Computed values

We ran DFT (r2SCAN) on palladium sulfide (Pd16S7) (I-43m) and found that its ε_1 at 633 nm is 1.2 and its ε_2 at 633 nm is 13. We ran DFT (r2SCAN) on the CsCl-type YAu(100) surface (terminated by half a plane of Au, with Y beneath) and found that its work function is 4.10 eV. When tetragonal CuGaSe2(101) on top of tetragonal CuInSe2(101) is calculated with r²SCAN+rVV10, the separation work is 1.17 J/m^2, the shortest interfacial contact distance is 2.42 Å and the interface dipole is -0.12 eV. We ran DFT (r2SCAN) on V7Ga (I4/mmm) and found that its occupation n_3d per V atom is 3.9, its occupied V 3d band centre relative to E_F is -1.56 eV, its occupation n_4s per Ga atom is 1.2, its occupied Ga 4s band centre relative to E_F is -7.18 eV, its occupation n_4p per Ga atom is 2.8 and its occupied Ga 4p band centre relative to E_F is -2.84 eV. We ran hybrid DFT (HSE06) on HfGeTe4 (Cmc21) and found that its calculated smallest direct band-gap energy E_g,dir is 0.76 eV. When a Ga interstitial in alpha′-gallium(III) sulfide (Cc) is calculated with r²SCAN with HSE06 band edges (remark: further charges may be stable), the ZPL energy for hole capture by the +2 charge state is 1.49 eV, the reorganisation energy λ for hole capture by a centre of charge +2 is 0.80 eV, the average phonon energy ⟨ħω⟩ for hole trapping at a defect of charge +2 is 32 meV, the lower bound on the Huang–Rhys factor S for hole capture in charge state +2 is 25.2, the classical barrier for nonradiative hole capture in charge state +2 is 0.15 eV and the PL band maximum ħω_max for radiative capture of a VBM hole in charge state +2 is 0.69 eV. We ran r²SCAN+rVV10 shifted to the HSE06 gap on thallium manganese protactinium sulfide (Tl2MnPa2S6) (C2/m) and found that its refractive index (589 nm, 5° from c) is 2.42, its refractive index along the b axis at 589 nm is 2.77 and its 589 nm index of refraction with vibration direction approximately normal to (100) is 2.80. When Sc2S3 (Fddd) is calculated with HSE06 with spin–orbit coupling, the Seebeck coefficient S of the undoped material at 900 K is -332 μV/K. When hole transport in Ba2MgC6O6N6 (R-3) is calculated with HSE06 with spin–orbit coupling (remark: The holes are so heavy that they may hop rather than move in bands, which the calculation assumes), the S at carrier concentration 1e+18 cm⁻³ and T = 900 K is 846 μV/K, the S at carrier concentration 1e+19 cm⁻³ and T = 900 K is 648 μV/K, the S at carrier concentration 1e+20 cm⁻³ and T = 900 K is 450 μV/K and the S at carrier concentration 1e+21 cm⁻³ and T = 900 K is 250 μV/K. We ran DFT (r2SCAN) on actinium magnesium oxide (Ac2MgO2) (I4/mmm) and found that its calculated band gap is 0.00 eV. When Hf4N (P-3m1) is calculated with DFT (r2SCAN), the D_calc is 13.27 g/cm³, the energy above the lowest-energy combination of other phases is 63 meV/atom, the cohesive energy of the solid is 6.83 eV per atom and the Fermi-level density of states is 0.82 per eV per atom. When a neutral Ga antisite on the In site (site 1 of 2) in ordered In0.6Ga0.4N (Imm2) (supercell size: 30 atoms, reference: pure elements) is calculated with r²SCAN+D4, the formation energy E_f is -1.00 eV. We ran DFT (r2SCAN) on Sc4GaCSb (Cmcm) and found that its Sb-site V_zz is -7.43 ×10²¹ V/m², its Sb quadrupolar asymmetry parameter η_Q is 0.14, its unsigned quadrupole coupling constant (QCC) of Sb is 97.6 MHz and its position of the highest-frequency peak in the antimony NQR spectrum is 29.1 MHz. We ran hybrid DFT (HSE06) on Ga on Al's site next to a vacancy of Al in theta-Al2O3 (C2/m) (remark: v_Al(+2) can rearrange into a lower defect; the host may rearrange around v_Al(+2)) and found that its E_bind for Fermi level at the valence band maximum (isolated defects minus complex) is -0.77 eV. We ran DFT (r2SCAN) on the Ni-Au-Ga compound Ni5AuGa4 (P4/mmm) and found that its ε_2^inter(3 eV) is 6.8 and its ε_2^inter(5 eV) is 8.4. When ordered LiSn1.5Si0.5Te3 (C2/m) is calculated with vdW-DF-cx, the calculated band gap is 0.00 eV. When MgZrIrAl (F-43m) is calculated with r²SCAN shifted to the HSE06 gap, the static refractive index n(0) is 4.07, the optical permittivity ε_opt is 16.6, the refractive index at 589 nm is 5.57, the direct optical absorption onset E_onset at 1 μm⁻¹ is 2.07 eV, the calculated offset of the absorption onset above the band gap is 0.64 eV and the direct optical absorption onset E_onset at 10 μm⁻¹ is 2.21 eV. When ordered LiVSe1.5S0.5 (P3m1) is calculated with DFT (r2SCAN), the S-site V_zz is -2.89 ×10²¹ V/m², the S quadrupolar asymmetry parameter η_Q is 0.30, the unsigned quadrupole coupling constant (QCC) of S is 4.86 MHz and the position of the highest-frequency peak in the sulfur NQR spectrum is 2.46 MHz. We ran r²SCAN+rVV10 on amorphous Hf22.4Si13.8O46.6N17.2 (remark: a learned potential made the glass) and found that its harmonic lattice specific heat C_V at 100 K is 0.126 J/g·K, its harmonic lattice specific heat C_V at 150 K is 0.190 J/g·K, its harmonic lattice specific heat C_V at 200 K is 0.243 J/g·K, its harmonic lattice specific heat C_V at 250 K is 0.285 J/g·K, its harmonic lattice specific heat C_V at 300 K is 0.318 J/g·K and its harmonic lattice specific heat C_V at 400 K is 0.364 J/g·K. When RbLi6VO6 (R-3m) is calculated with PBE+U, the max. atomic spin moment m_s is 0.000 μB. We ran SOGGA11 on an As substitutional on S in ordered BeS0.5Se0.5 (I-42d) (1 in every 8 substituted) and found that its energy of substitution is 2.62 eV. When a Si substitutional on Al in ordered Ga0.5Al0.5Sb (I-42d) (at the chemical potential limit most favorable to the defect) is calculated with r²SCAN+rVV10 with HSE06 band edges, the midgap formation energy is 0.89 eV. When Be3Sc on amorphous SiO2 is calculated with r²SCAN with HSE06 band edges (remark: a learned potential made the glass; doubtful), the φ_Bp is 5.889 eV. We ran DFT (PBEsol) on the Mn-Ga compound Mn2Ga5 (P4/mbm) and found that its electron-phonon mass enhancement parameter λ of minority-spin carriers is 0.96 and its transport e-ph coupling strength of minority-spin electrons is 0.75. We ran r²SCAN+U on actinium aluminum plutonium oxide (AcAlPuO6) (P312) and found that its NN Al–O separation is 1.93 Å, its NN Pu–O separation is 2.06 Å and its NN Ac–O separation is 2.54 Å. We ran r²SCAN+D3(BJ) on francium potassium bromide (FrKBr2) (R-3m) (remark: without LO-TO splitting) and found that its highest-frequency Γ mode without LO–TO splitting is 121 cm^-1. When Ag2AsOF5 (Imm2) is calculated with r²SCAN shifted to the HSE06 gap, the refractive index along the a axis at 589 nm is 1.53, the refractive index along the b axis at 589 nm is 1.57 and the n (E ∥ c, λ = 589 nm) is 1.57. We ran r²SCAN+U on double perovskite Sr2MnReO6 and found that its C46 is 3.8 GPa. When calcium yttrium sulfide (CaYS2) (P4/mmm) is calculated with DFT (r2SCAN), the C13 is 22.66 GPa, the C33 is 197.8 GPa, the C44 is 39.82 GPa, the Poisson's ratio (Voigt–Reuss–Hill average) is 0.229, the polycrystalline P-wave velocity is 6.431 km s⁻¹ and the isotropic aggregate V_S is 3.811 km s⁻¹. We ran PET-OMat-S (machine-learned potential) on ordered Sr0.5Ca0.5IrFeSn2 (C222) (remark: not the ground state; without LO-TO splitting) and found that its highest-frequency Γ mode without LO–TO splitting is 218 cm^-1. When a Li substitutional on Cd in CdSO4·H2O (P21/c) is calculated with r²SCAN with HSE06 band edges (remark: further charges may be stable), the unpaired-spin count for q = 0 is 1 and the unpaired-spin count for q = -1 is 0.00. When TlNi(CO3)2 (R-3) is calculated with r²SCAN+U, the magnitude of m_s(Tl) with SOC is 0.21 μB and the magnitude of m_s(Ni) with SOC is 1.72 μB.